First-principles data

Q: What does HSE06 with spin–orbit coupling give for the GaP–AlAs<sub>1−x</sub>P<sub>x</sub> (x = 0.75) heterointerface, pseudomorphic on GaP(001)?
A: The CBO (AlAs<sub>0.25</sub>P<sub>0.75</sub> − GaP) is -0.607 eV, the VBO (GaP − AlAs<sub>0.25</sub>P<sub>0.75</sub>) is 0.364 eV, the calculated band gap E<sub>g</sub> of GaP is 2.218 eV and the calculated band gap E<sub>g</sub> of AlAs<sub>0.25</sub>P<sub>0.75</sub> is 1.975 eV.

Task: estimate the a dielectric-dependent hybrid with spin–orbit coupling result for BiIn0.25Y0.75O3/Sr0.5Pb0.5ZrO3 on Sr0.5Pb0.5ZrO3(001) (remark: this method failed a lab check: barrier for electrons).
Answer: CBO (Sr<sub>0.5</sub>Pb<sub>0.5</sub>ZrO<sub>3</sub> − BiIn<sub>0.25</sub>Y<sub>0.75</sub>O<sub>3</sub>) 0.651 eV

Q: What does HSE06 with spin–orbit coupling give for the Al<sub>0.6875</sub>Ga<sub>0.3125</sub>As<sub>0.75</sub>P<sub>0.25</sub>–In<sub>0.1875</sub>Ga<sub>0.8125</sub>As<sub>0.6875</sub>P<sub>0.3125</sub> heterointerface, pseudomorphic on GaAs(001)?
A: The CBO (In<sub>0.1875</sub>Ga<sub>0.8125</sub>As<sub>0.6875</sub>P<sub>0.3125</sub> − Al<sub>0.6875</sub>Ga<sub>0.3125</sub>As<sub>0.75</sub>P<sub>0.25</sub>) is -0.151 eV, the VBO (Al<sub>0.6875</sub>Ga<sub>0.3125</sub>As<sub>0.75</sub>P<sub>0.25</sub> − In<sub>0.1875</sub>Ga<sub>0.8125</sub>As<sub>0.6875</sub>P<sub>0.3125</sub>) is -0.375 eV, the calculated band gap E<sub>g</sub> of Al<sub>0.6875</sub>Ga<sub>0.3125</sub>As<sub>0.75</sub>P<sub>0.25</sub> is 1.913 eV and the calculated band gap E<sub>g</sub> of In<sub>0.1875</sub>Ga<sub>0.8125</sub>As<sub>0.6875</sub>P<sub>0.3125</sub> is 1.386 eV.

Task: estimate the HSE06 with spin–orbit coupling result for the Al<sub>0.75</sub>Ga<sub>0.25</sub>P<sub>0.8125</sub>Sb<sub>0.1875</sub>–Si<sub>1−x</sub>Ge<sub>x</sub> (x = 0.9375) heterointerface, pseudomorphic on GaAs(110) (remark: this method failed a lab check: barrier for electrons).
Answer: CBO (Si<sub>0.0625</sub>Ge<sub>0.9375</sub> − Al<sub>0.75</sub>Ga<sub>0.25</sub>P<sub>0.8125</sub>Sb<sub>0.1875</sub>) 0.054 eV

Q: What does HSE06 with spin–orbit coupling give for the Zn<sub>x</sub>Cd<sub>1−x</sub>Se (x = 0.5625)–Hg<sub>0.125</sub>Zn<sub>0.4375</sub>Cd<sub>0.0625</sub>Mg<sub>0.375</sub>Se heterointerface, pseudomorphic on Zn<sub>0.625</sub>Cd<sub>0.375</sub>Se(001)?
A: The CBO (Hg<sub>0.125</sub>Zn<sub>0.4375</sub>Cd<sub>0.0625</sub>Mg<sub>0.375</sub>Se − Zn<sub>0.5625</sub>Cd<sub>0.4375</sub>Se) is 0.133 eV, the VBO (Zn<sub>0.5625</sub>Cd<sub>0.4375</sub>Se − Hg<sub>0.125</sub>Zn<sub>0.4375</sub>Cd<sub>0.0625</sub>Mg<sub>0.375</sub>Se) is 0.149 eV, the calculated band gap E<sub>g</sub> of Zn<sub>0.5625</sub>Cd<sub>0.4375</sub>Se is 1.80 eV and the calculated band gap E<sub>g</sub> of Hg<sub>0.125</sub>Zn<sub>0.4375</sub>Cd<sub>0.0625</sub>Mg<sub>0.375</sub>Se is 2.08 eV.

Q: What does HSE06 with spin–orbit coupling give for the Zn<sub>x</sub>Mg<sub>1−x</sub>S (x = 0.4375)–GaP heterointerface, pseudomorphic on Zn<sub>0.4375</sub>Mg<sub>0.5625</sub>S(110) (remark: this method failed a lab check: barrier for electrons)?
A: The CBO (GaP − Zn<sub>0.4375</sub>Mg<sub>0.5625</sub>S) is -0.0679 eV.

Task: estimate the HSE06 with spin–orbit coupling result for the AlAs–In<sub>0.5625</sub>Al<sub>0.4375</sub>As<sub>0.75</sub>P<sub>0.25</sub> heterointerface, pseudomorphic on In<sub>0.1875</sub>Ga<sub>0.8125</sub>As(001).
Answer: CBO (In<sub>0.5625</sub>Al<sub>0.4375</sub>As<sub>0.75</sub>P<sub>0.25</sub> − AlAs) -0.039 eV, VBO (AlAs − In<sub>0.5625</sub>Al<sub>0.4375</sub>As<sub>0.75</sub>P<sub>0.25</sub>) -0.275 eV, calculated band gap E<sub>g</sub> of AlAs 1.891 eV and calculated band gap E<sub>g</sub> of In<sub>0.5625</sub>Al<sub>0.4375</sub>As<sub>0.75</sub>P<sub>0.25</sub> 1.577 eV

Q: What does HSE06 with spin–orbit coupling give for the AlAs<sub>1−x</sub>Sb<sub>x</sub> (x = 0.5)–InP heterointerface, pseudomorphic on InP(001)?
A: The CBO (InP − AlAs<sub>0.5</sub>Sb<sub>0.5</sub>) is -0.621 eV, the VBO (AlAs<sub>0.5</sub>Sb<sub>0.5</sub> − InP) is 0.439 eV, the calculated band gap E<sub>g</sub> of AlAs<sub>0.5</sub>Sb<sub>0.5</sub> is 1.57 eV and the calculated band gap E<sub>g</sub> of InP is 1.38 eV.

Task: estimate the HSE06 with spin–orbit coupling result for the In<sub>0.1875</sub>Ga<sub>0.8125</sub>As<sub>0.625</sub>P<sub>0.375</sub>–GaAs heterointerface, pseudomorphic on GaAs(001).
Answer: CBO (GaAs − In<sub>0.1875</sub>Ga<sub>0.8125</sub>As<sub>0.625</sub>P<sub>0.375</sub>) -0.0229 eV, VBO (In<sub>0.1875</sub>Ga<sub>0.8125</sub>As<sub>0.625</sub>P<sub>0.375</sub> − GaAs) -0.134 eV, calculated band gap E<sub>g</sub> of In<sub>0.1875</sub>Ga<sub>0.8125</sub>As<sub>0.625</sub>P<sub>0.375</sub> 1.46 eV and calculated band gap E<sub>g</sub> of GaAs 1.30 eV

Task: estimate the a dielectric-dependent hybrid with spin–orbit coupling result for PbHf0.25Ti0.75O3/Ba0.5Pb0.5SnO3 on KTaO3(001) (remark: this method failed a lab check: barrier for electrons).
Answer: CBO (Ba<sub>0.5</sub>Pb<sub>0.5</sub>SnO<sub>3</sub> − PbHf<sub>0.25</sub>Ti<sub>0.75</sub>O<sub>3</sub>) -0.059 eV

Task: estimate the a dielectric-dependent hybrid with spin–orbit coupling result for the β-(Al<sub>x</sub>Ga<sub>1−x</sub>)<sub>2</sub>O<sub>3</sub> (x = 0.625)–β-(Al<sub>x</sub>Ga<sub>1−x</sub>)<sub>2</sub>O<sub>3</sub> (x = 0.125) heterointerface, pseudomorphic on β-Al<sub>1.25</sub>Ga<sub>0.75</sub>O<sub>3</sub>(001).
Answer: CBO (β-Al<sub>0.25</sub>Ga<sub>1.75</sub>O<sub>3</sub> − β-Al<sub>1.25</sub>Ga<sub>0.75</sub>O<sub>3</sub>) -1.03 eV, calculated band gap E<sub>g</sub> of β-Al<sub>1.25</sub>Ga<sub>0.75</sub>O<sub>3</sub> 6.70 eV and calculated band gap E<sub>g</sub> of β-Al<sub>0.25</sub>Ga<sub>1.75</sub>O<sub>3</sub> 5.49 eV

Task: estimate the HSE06 with spin–orbit coupling result for the In<sub>0.5625</sub>Al<sub>0.1875</sub>Ga<sub>0.25</sub>As–InP heterointerface, pseudomorphic on InP(001).
Answer: CBO (InP − In<sub>0.5625</sub>Al<sub>0.1875</sub>Ga<sub>0.25</sub>As) 0.151 eV, VBO (In<sub>0.5625</sub>Al<sub>0.1875</sub>Ga<sub>0.25</sub>As − InP) 0.352 eV, calculated band gap E<sub>g</sub> of In<sub>0.5625</sub>Al<sub>0.1875</sub>Ga<sub>0.25</sub>As 0.882 eV and calculated band gap E<sub>g</sub> of InP 1.384 eV